Simulation summary

- BeWN$_{2}$ in P6$_{3}$mc, No. 186, temperature: 300, mass of: N, mass: 3.0: Boltzmann equation in r²SCAN, with N's mass set to 3 Tr(κ$_{ph}$)/3 at T = 300 K from the phonon Boltzmann equation at the r2SCAN level, with one atomic species assigned a different mass 106.74 W/m·K, largest eigenvalue of κ$_{lat}$ (r2SCAN, phonon BTE, T = 300 K, one element's mass altered) 109.83 W/m·K, minimum over directions of the lattice thermal conductivity κ$_{l}$ at 300 K from r2SCAN Boltzmann transport with mass substitution on one element 105.20 W/m·K, κ$_{L}$,max/κ$_{L}$,min at 300 K (r²SCAN, BTE, mass of one element modified) 1.04, κ$_{lat}$ (avg., isotopically pure, 300 K, r2SCAN-BTE, mass of one element modified) 115.31 W/m·K, mean fractional linewidth ⟨Γ/ω⟩ at T = 300 K from the phonon BTE (r2SCAN, one element assigned a different mass) 1.04 %
- MgSn$_{2}$O$_{3}$ in Cmcm, No. 63, temperature: 300, mass of: Mg, mass: 40.1: Boltzmann equation in r²SCAN+rVV10, with Mg's mass set to 40.1 Tr(κ$_{ph}$)/3 at T = 300 K from the phonon Boltzmann equation at the r2SCAN level, with one atomic species assigned a different mass 6.40 W/m·K, largest eigenvalue of κ$_{lat}$ (r2SCAN, phonon BTE, T = 300 K, one element's mass altered) 10.86 W/m·K, minimum over directions of the lattice thermal conductivity κ$_{l}$ at 300 K from r2SCAN Boltzmann transport with mass substitution on one element 2.29 W/m·K, κ$_{L}$,max/κ$_{L}$,min at 300 K (r²SCAN, BTE, mass of one element modified) 4.74, κ$_{lat}$ (avg., isotopically pure, 300 K, r2SCAN-BTE, mass of one element modified) 6.51 W/m·K, mean fractional linewidth ⟨Γ/ω⟩ at T = 300 K from the phonon BTE (r2SCAN, one element assigned a different mass) 2.50 %
- AgAl$_{3}$As$_{2}$Te$_{2}$ in P$\bar{4}$m2, No. 115, temperature: 300, mass of: As, mass: 168.0: Boltzmann equation in r²SCAN+rVV10, with As's mass set to 168 Tr(κ$_{ph}$)/3 at T = 300 K from the phonon Boltzmann equation at the r2SCAN level, with one atomic species assigned a different mass 3.04 W/m·K, largest eigenvalue of κ$_{lat}$ (r2SCAN, phonon BTE, T = 300 K, one element's mass altered) 3.97 W/m·K, minimum over directions of the lattice thermal conductivity κ$_{l}$ at 300 K from r2SCAN Boltzmann transport with mass substitution on one element 1.18 W/m·K, κ$_{L}$,max/κ$_{L}$,min at 300 K (r²SCAN, BTE, mass of one element modified) 3.36, κ$_{lat}$ (avg., isotopically pure, 300 K, r2SCAN-BTE, mass of one element modified) 3.07 W/m·K, mean fractional linewidth ⟨Γ/ω⟩ at T = 300 K from the phonon BTE (r2SCAN, one element assigned a different mass) 2.07 %
- YbMg$_{2}$Bi$_{2}$ in P$\bar{3}$m1, No. 164, temperature: 300, mass of: Yb, mass: 40.0: Boltzmann equation in r²SCAN, with Yb's mass set to 40 (remark: without scattering by electrons) Tr(κ$_{ph}$)/3 at T = 300 K from the phonon Boltzmann equation at the r2SCAN level, with one atomic species assigned a different mass 4.94 W/m·K, largest eigenvalue of κ$_{lat}$ (r2SCAN, phonon BTE, T = 300 K, one element's mass altered) 5.25 W/m·K, minimum over directions of the lattice thermal conductivity κ$_{l}$ at 300 K from r2SCAN Boltzmann transport with mass substitution on one element 4.78 W/m·K, κ$_{L}$,max/κ$_{L}$,min at 300 K (r²SCAN, BTE, mass of one element modified) 1.10, κ$_{lat}$ (avg., isotopically pure, 300 K, r2SCAN-BTE, mass of one element modified) 4.97 W/m·K, BTE-calculated LTC along the a axis at 300 K using r2SCAN with one element assigned a different mass 4.78 W/m·K
- TiNb$_{3}$O$_{6}$ in R$\bar{3}$, No. 148, temperature: 300, mass of: Ti, mass: 300.0: Boltzmann equation in r²SCAN, with Ti's mass set to 300 Tr(κ$_{ph}$)/3 at T = 300 K from the phonon Boltzmann equation at the r2SCAN level, with one atomic species assigned a different mass 8.95 W/m·K, largest eigenvalue of κ$_{lat}$ (r2SCAN, phonon BTE, T = 300 K, one element's mass altered) 9.79 W/m·K, minimum over directions of the lattice thermal conductivity κ$_{l}$ at 300 K from r2SCAN Boltzmann transport with mass substitution on one element 8.52 W/m·K, κ$_{L}$,max/κ$_{L}$,min at 300 K (r²SCAN, BTE, mass of one element modified) 1.15, κ$_{lat}$ (avg., isotopically pure, 300 K, r2SCAN-BTE, mass of one element modified) 9.03 W/m·K, mean fractional linewidth ⟨Γ/ω⟩ at T = 300 K from the phonon BTE (r2SCAN, one element assigned a different mass) 1.27 %
- BiIrS in P2$_{1}$3, No. 198, temperature: 300, mass of: S, mass: 128.0: Boltzmann equation in r²SCAN+rVV10, with S's mass set to 128 Tr(κ$_{ph}$)/3 at T = 300 K from the phonon Boltzmann equation at the r2SCAN level, with one atomic species assigned a different mass 9.89 W/m·K, largest eigenvalue of κ$_{lat}$ (r2SCAN, phonon BTE, T = 300 K, one element's mass altered) 9.89 W/m·K, minimum over directions of the lattice thermal conductivity κ$_{l}$ at 300 K from r2SCAN Boltzmann transport with mass substitution on one element 9.89 W/m·K, κ$_{L}$,max/κ$_{L}$,min at 300 K (r²SCAN, BTE, mass of one element modified) 1.00, κ$_{lat}$ (avg., isotopically pure, 300 K, r2SCAN-BTE, mass of one element modified) 10.01 W/m·K, mean fractional linewidth ⟨Γ/ω⟩ at T = 300 K from the phonon BTE (r2SCAN, one element assigned a different mass) 0.32 %
- Zn$_{3}$SeS$_{2}$ in Cc, No. 9, temperature: 300, mass of: Se, mass: 32.1: Boltzmann equation in r²SCAN, with Se's mass set to 32.1 Tr(κ$_{ph}$)/3 at T = 300 K from the phonon Boltzmann equation at the r2SCAN level, with one atomic species assigned a different mass 28.48 W/m·K, largest eigenvalue of κ$_{lat}$ (r2SCAN, phonon BTE, T = 300 K, one element's mass altered) 30.05 W/m·K, minimum over directions of the lattice thermal conductivity κ$_{l}$ at 300 K from r2SCAN Boltzmann transport with mass substitution on one element 27.29 W/m·K, κ$_{L}$,max/κ$_{L}$,min at 300 K (r²SCAN, BTE, mass of one element modified) 1.10, κ$_{lat}$ (avg., isotopically pure, 300 K, r2SCAN-BTE, mass of one element modified) 30.91 W/m·K, mean fractional linewidth ⟨Γ/ω⟩ at T = 300 K from the phonon BTE (r2SCAN, one element assigned a different mass) 1.77 %
- MgS in F-43m, temperature: 300, mass of: S, mass: 127.6: Boltzmann equation in r²SCAN+rVV10, with S's mass set to 127.6 Tr(κ$_{ph}$)/3 at T = 300 K from the phonon Boltzmann equation at the r2SCAN level, with one atomic species assigned a different mass 34.17 W/m·K, largest eigenvalue of κ$_{lat}$ (r2SCAN, phonon BTE, T = 300 K, one element's mass altered) 34.17 W/m·K, minimum over directions of the lattice thermal conductivity κ$_{l}$ at 300 K from r2SCAN Boltzmann transport with mass substitution on one element 34.17 W/m·K, κ$_{L}$,max/κ$_{L}$,min at 300 K (r²SCAN, BTE, mass of one element modified) 1.00, κ$_{lat}$ (avg., isotopically pure, 300 K, r2SCAN-BTE, mass of one element modified) 36.38 W/m·K, mean fractional linewidth ⟨Γ/ω⟩ at T = 300 K from the phonon BTE (r2SCAN, one element assigned a different mass) 0.63 %
- Nd$_{2}$Pt$_{2}$O$_{7}$ in Fd$\bar{3}$m, No. 227, temperature: 300, mass of: Pt, mass: 118.7: Boltzmann equation in r²SCAN, with Pt's mass set to 118.7 Tr(κ$_{ph}$)/3 at T = 300 K from the phonon Boltzmann equation at the r2SCAN level, with one atomic species assigned a different mass 13.68 W/m·K, largest eigenvalue of κ$_{lat}$ (r2SCAN, phonon BTE, T = 300 K, one element's mass altered) 13.68 W/m·K, minimum over directions of the lattice thermal conductivity κ$_{l}$ at 300 K from r2SCAN Boltzmann transport with mass substitution on one element 13.68 W/m·K, κ$_{L}$,max/κ$_{L}$,min at 300 K (r²SCAN, BTE, mass of one element modified) 1.00, κ$_{lat}$ (avg., isotopically pure, 300 K, r2SCAN-BTE, mass of one element modified) 13.86 W/m·K, mean fractional linewidth ⟨Γ/ω⟩ at T = 300 K from the phonon BTE (r2SCAN, one element assigned a different mass) 1.40 %
- PtSnS$_{4}$ in P$\bar{3}$m1, No. 164, temperature: 300, mass of: Pt, mass: 118.7: Boltzmann equation in r²SCAN+rVV10, with Pt's mass set to 118.7 Tr(κ$_{ph}$)/3 at T = 300 K from the phonon Boltzmann equation at the r2SCAN level, with one atomic species assigned a different mass 36.69 W/m·K, largest eigenvalue of κ$_{lat}$ (r2SCAN, phonon BTE, T = 300 K, one element's mass altered) 54.29 W/m·K, minimum over directions of the lattice thermal conductivity κ$_{l}$ at 300 K from r2SCAN Boltzmann transport with mass substitution on one element 1.49 W/m·K, κ$_{L}$,max/κ$_{L}$,min at 300 K (r²SCAN, BTE, mass of one element modified) 36.50, κ$_{lat}$ (avg., isotopically pure, 300 K, r2SCAN-BTE, mass of one element modified) 37.45 W/m·K, mean fractional linewidth ⟨Γ/ω⟩ at T = 300 K from the phonon BTE (r2SCAN, one element assigned a different mass) 1.10 %